crystal; symmetry; functional; result
Ti2ZnPb; P4/mmm; r²SCAN+rVV10; "conventional cell volume (4 atoms) 70.03 Å³; volume per atom 17.51 Å³"
Ga4Bi3As; P-43m; r²SCAN+rVV10; conventional cell volume (8 atoms) 232.5 Å³
VTl3Se3S; R3m; PET-OMat-S (machine-learned potential); conventional cell volume (hexagonal axes, 24 atoms) 727.5 Å³
Sc2ZnS4 thiospinel; -; r²SCAN; conventional cell volume (56 atoms) 1155 Å³
Cs2GeI6; Fm-3m; GGA-PBEsol; conventional cell volume (36 atoms) 1456 Å³
BiAgS2; Pnma; r²SCAN+rVV10; "conventional cell volume 393.0 Å³; number of formula units Z 4"
Al5PtTi; P4/mmm; HSE; "conventional cell volume (Z = 1) 114.2 Å³; volume per atom 16.31 Å³"
LiVSe2; R3m; HSE; conventional cell volume (hexagonal axes, Z = 3) 198.5 Å³
GeSn4C; Imm2; GGA-PBEsol; "conventional cell volume (Z = 2) 308.1 Å³; volume per atom 25.68 Å³"
Ac2S2Te; P-3m1; PET-OMat-S (machine-learned potential); "conventional cell volume 167.9 Å³; number of formula units Z 1; volume per atom 33.58 Å³"
W2Si3O12; P1; r²SCAN; "conventional cell volume 496.1 Å³; number of formula units Z 2"
VTa2CN2; Cm; r²SCAN; "conventional cell volume 123.6 Å³; number of formula units Z 2; volume per atom 10.30 Å³"